DFT results

With HSEsol, we obtain for alunite (KAl$_{3}$(SO$_{4}$)$_{2}$(OH)$_{6}$) a calculated band gap of 7.80 eV. With r2SCAN+rVV10, we obtain for AcCuTe2 (P21/c) a calculated band gap of 1.01 eV.